Computed values

| Crystal | Symmetry | Method | Result |
|---|---|---|---|
| BiCrO4 | No. 13 | r2SCAN+U+rVV10 | total spin moment (SOC included) 0.99 μB per formula unit |
| CsRb2AuPb2Sn2 | Pmmn | r2SCAN+rVV10 | rigidity modulus 9 GPa; tensile modulus 22 GPa |